Computed values

Calculations on ZnS0.9375Te0.0625/AlP0.9375Sb0.0625 on ZnS(110) with HSE06 + spin-orbit coupling yield a valence band offset of ZnS0.9375Te0.0625 with respect to AlP0.9375Sb0.0625 of -0.761 eV, a calculated energy gap of ZnS0.9375Te0.0625 of 2.88 eV and a calculated energy gap of AlP0.9375Sb0.0625 of 1.51 eV. With a dielectric-dependent hybrid + spin-orbit coupling, we obtain for the β-In0.5Ga1.5O3/β-Al0.25In0.25Ga1.5O3 heterojunction grown on β-Al0.25In0.25Ga1.5O3(−201) (remark: this method failed a lab check: barrier for holes) a valence band offset of β-In0.5Ga1.5O3 with respect to β-Al0.25In0.25Ga1.5O3 of 0.157 eV. Calculations on the InP/AlP0.5Sb0.5 heterojunction grown on InP(001) with HSE06 + spin-orbit coupling yield a valence band offset of InP with respect to AlP0.5Sb0.5 of -0.341 eV, a calculated energy gap of InP of 1.38 eV and a calculated energy gap of AlP0.5Sb0.5 of 1.39 eV. Calculations on the Al0.125Ga0.875P0.625Sb0.375/In0.875Ga0.125P heterojunction grown on InP(001) with HSE06 + spin-orbit coupling yield a valence band offset of Al0.125Ga0.875P0.625Sb0.375 with respect to In0.875Ga0.125P of 0.628 eV, a calculated energy gap of Al0.125Ga0.875P0.625Sb0.375 of 0.989 eV and a calculated energy gap of In0.875Ga0.125P of 1.345 eV. Calculations on the Hg0.375Zn0.625S/In0.25Ga0.75As heterojunction grown on Ge(110) with HSE06 + spin-orbit coupling yield a valence band offset of Hg0.375Zn0.625S with respect to In0.25Ga0.75As of -1.180 eV, a calculated energy gap of Hg0.375Zn0.625S of 1.799 eV and a calculated energy gap of In0.25Ga0.75As of 0.977 eV. With a dielectric-dependent hybrid + spin-orbit coupling, we obtain for the La0.5Y0.5Sc0.75In0.25O3/PbTi0.5Ge0.5O3 heterojunction grown on SrTiO3(001) a valence band offset of La0.5Y0.5Sc0.75In0.25O3 with respect to PbTi0.5Ge0.5O3 of -0.770 eV, a calculated energy gap of La0.5Y0.5Sc0.75In0.25O3 of 6.597 eV and a calculated energy gap of PbTi0.5Ge0.5O3 of 3.288 eV. With a dielectric-dependent hybrid + spin-orbit coupling, we obtain for the K0.5Na0.5Ta0.25Nb0.75O3/Ba0.5Pb0.5Ti0.75Ge0.25O3 heterojunction grown on K0.5Na0.5Ta0.25Nb0.75O3(001) a valence band offset of K0.5Na0.5Ta0.25Nb0.75O3 with respect to Ba0.5Pb0.5Ti0.75Ge0.25O3 of -0.943 eV, a calculated energy gap of K0.5Na0.5Ta0.25Nb0.75O3 of 3.202 eV and a calculated energy gap of Ba0.5Pb0.5Ti0.75Ge0.25O3 of 2.629 eV. Calculations on PbZr0.25Ge0.75O3/SrZr0.5Ge0.5O3 on YInO3(001) with a dielectric-dependent hybrid + spin-orbit coupling yield a valence band offset of PbZr0.25Ge0.75O3 with respect to SrZr0.5Ge0.5O3 of 1.063 eV, a calculated energy gap of PbZr0.25Ge0.75O3 of 2.972 eV and a calculated energy gap of SrZr0.5Ge0.5O3 of 6.516 eV. With HSE06 + spin-orbit coupling, we obtain for the In0.1875Ga0.8125As/Ge heterojunction grown on GaAs(110) a valence band offset of In0.1875Ga0.8125As with respect to Ge of -0.463 eV, a calculated energy gap of In0.1875Ga0.8125As of 1.057 eV and a calculated energy gap of Ge of 0.711 eV. Calculations on the GaAs0.625P0.375/ZnS0.0625Se0.9375 heterojunction grown on Ge(110) with HSE06 + spin-orbit coupling yield a valence band offset of GaAs0.625P0.375 with respect to ZnS0.0625Se0.9375 of 0.856 eV, a calculated energy gap of GaAs0.625P0.375 of 1.552 eV and a calculated energy gap of ZnS0.0625Se0.9375 of 2.328 eV. With a dielectric-dependent hybrid + spin-orbit coupling, we obtain for the NaTaO3/AgTaO3 heterojunction grown on SrHf0.25Ti0.75O3(001) a valence band offset of NaTaO3 with respect to AgTaO3 of -0.784 eV, a calculated energy gap of NaTaO3 of 4.21 eV and a calculated energy gap of AgTaO3 of 3.28 eV. Calculations on Al0.1875Ga0.8125N/Al0.0625Ga0.9375N on GaN(0001) with HSE06 + spin-orbit coupling (remark: this method failed a lab check: barrier for holes) yield a valence band offset of Al0.1875Ga0.8125N with respect to Al0.0625Ga0.9375N of -0.0945 eV. With a dielectric-dependent hybrid + spin-orbit coupling, we obtain for the SrSnO3/KNbO3 heterojunction grown on BaTiO3(001) a valence band offset of SrSnO3 with respect to KNbO3 of -0.644 eV, a calculated energy gap of SrSnO3 of 4.503 eV and a calculated energy gap of KNbO3 of 2.891 eV. Calculations on the KTaO3/LaSc0.75In0.25O3 heterojunction grown on KTaO3(001) with a dielectric-dependent hybrid + spin-orbit coupling yield a valence band offset of KTaO3 with respect to LaSc0.75In0.25O3 of -0.167 eV, a calculated energy gap of KTaO3 of 3.775 eV and a calculated energy gap of LaSc0.75In0.25O3 of 6.453 eV. Calculations on the Ba0.5Ca0.5ZrO3/YScO3 heterojunction grown on SrSnO3(001) with a dielectric-dependent hybrid + spin-orbit coupling yield a valence band offset of Ba0.5Ca0.5ZrO3 with respect to YScO3 of -0.760 eV, a calculated energy gap of Ba0.5Ca0.5ZrO3 of 5.542 eV and a calculated energy gap of YScO3 of 6.313 eV. With HSE06 + spin-orbit coupling, we obtain for the ZnO/Mg0.1875Zn0.8125O heterojunction grown on ZnO(10−10) (remark: this method failed a lab check: barrier for holes) a valence band offset of ZnO with respect to Mg0.1875Zn0.8125O of 0.141 eV. With a dielectric-dependent hybrid + spin-orbit coupling, we obtain for the SrHfO3/LaScO3 heterojunction grown on KNbO3(001) a valence band offset of SrHfO3 with respect to LaScO3 of -0.540 eV, a calculated energy gap of SrHfO3 of 6.318 eV and a calculated energy gap of LaScO3 of 6.197 eV. Calculations on Al0.3125Ga0.6875N/GaN on In0.3125Al0.6875N(0001) with HSE06 + spin-orbit coupling (remark: this method failed a lab check: barrier for holes) yield a valence band offset of Al0.3125Ga0.6875N with respect to GaN of -0.175 eV. Calculations on the Ge/Cd0.0625Mg0.9375S0.875Te0.125 heterojunction grown on Ge(110) with HSE06 + spin-orbit coupling yield a valence band offset of Ge with respect to Cd0.0625Mg0.9375S0.875Te0.125 of 2.254 eV, a calculated energy gap of Ge of 0.716 eV and a calculated energy gap of Cd0.0625Mg0.9375S0.875Te0.125 of 3.296 eV.